Computed values

[SevenNet-0 (machine-learned potential)] Cd3S2Se (space group I4/mmm): unit cell volume (12 atoms) = 262.7 Å³, volume per atom = 21.89 Å³